Computed values

- O$_{2}$S$_{22}$Sr$_{6}$V$_{9}$ [P$\bar{1}$, no. 2]: r²SCAN modulus of elasticity in shear 21.8 GPa, tensile modulus 57.3 GPa, ν 0.31, density 3.55 g/cm³, bulk modulus 50.7 GPa, Ranganathan–Ostoja-Starzewski anisotropy index 2.2
- C14 Laves phase Ag$_{2}$K: r²SCAN modulus of elasticity in shear 17.3 GPa, tensile modulus 45.1 GPa, ν 0.30, density 5.86 g/cm³, bulk modulus 38.2 GPa, Ranganathan–Ostoja-Starzewski anisotropy index 0.07
- Ag$_{4}$GaMg$_{3}$ [I4/mmm, no. 139]: r²SCAN modulus of elasticity in shear 30.3 GPa, tensile modulus 80.4 GPa, ν 0.33, density 6.81 g/cm³, bulk modulus 76.9 GPa, Ranganathan–Ostoja-Starzewski anisotropy index 3.2
- Al$_{4}$LaY [F$\bar{4}$3m, no. 216]: r²SCAN modulus of elasticity in shear 51.2 GPa, tensile modulus 125 GPa, ν 0.22, density 4.35 g/cm³, bulk modulus 75.3 GPa, Ranganathan–Ostoja-Starzewski anisotropy index 0.07
- AgAlLa$_{4}$Zn$_{2}$ [R$\bar{3}$m, no. 166]: r²SCAN modulus of elasticity in shear 24.3 GPa, tensile modulus 62.9 GPa, ν 0.29, density 6.27 g/cm³, bulk modulus 50.4 GPa, Ranganathan–Ostoja-Starzewski anisotropy index 1.0
- C6H15N3OP2 [P-3]: r2SCAN+rVV10 modulus of elasticity in shear 6.9 GPa, tensile modulus 17.5 GPa, ν 0.27, density 1.47 g/cm³, bulk modulus 12.3 GPa, Ranganathan–Ostoja-Starzewski anisotropy index 0.55
- In$_{3}$KPt [Pnma, no. 62]: r2SCAN+rVV10 modulus of elasticity in shear 21 GPa, tensile modulus 56 GPa
- Ba$_{2}$KPd [P$\bar{3}$m1, no. 164]: r2SCAN+rVV10 modulus of elasticity in shear 4 GPa, tensile modulus 11 GPa
- Li13P4N10Br3 [Fm-3m]: r²SCAN modulus of elasticity in shear 41.0 GPa, tensile modulus 103 GPa, ν 0.25, density 2.88 g/cm³, bulk modulus 69.0 GPa, Ranganathan–Ostoja-Starzewski anisotropy index 1.6
- double perovskite Ba2MnMoO6 [Fm-3m]: r2SCAN+U modulus of elasticity in shear 68.4 GPa, tensile modulus 175 GPa, ν 0.28, density 6.28 g/cm³, bulk modulus 133 GPa, Ranganathan–Ostoja-Starzewski anisotropy index 0.14
- Mn5O8 [P63mc]: r2SCAN+U modulus of elasticity in shear 51 GPa, tensile modulus 139 GPa
- C$_{14}$H$_{14}$O$_{2}$S$_{2}$ [P$\bar{1}$, no. 2]: r2SCAN+rVV10 modulus of elasticity in shear 4.8 GPa, tensile modulus 12.8 GPa, ν 0.33, density 1.49 g/cm³, bulk modulus 11.5 GPa, Ranganathan–Ostoja-Starzewski anisotropy index 9.6
- Bi$_{2}$F$_{12}$Hg$_{3}$Ta [P$\bar{1}$, no. 2]: r2SCAN+rVV10 modulus of elasticity in shear 10 GPa, tensile modulus 26 GPa
- Cu$_{4}$S$_{2}$SeTe [I$\bar{4}$, no. 82]: r²SCAN modulus of elasticity in shear 13.5 GPa, tensile modulus 38.3 GPa, ν 0.42, density 5.55 g/cm³, bulk modulus 80.1 GPa, Ranganathan–Ostoja-Starzewski anisotropy index 1.7
- Sc4GaTe [Pnma]: r²SCAN modulus of elasticity in shear 43 GPa, tensile modulus 108 GPa
- Fe$_{4}$TaZr$_{5}$ [P4/mmm, no. 123]: r²SCAN modulus of elasticity in shear 49.7 GPa, tensile modulus 131 GPa, ν 0.32, density 8.37 g/cm³, bulk modulus 123 GPa, Ranganathan–Ostoja-Starzewski anisotropy index 0.52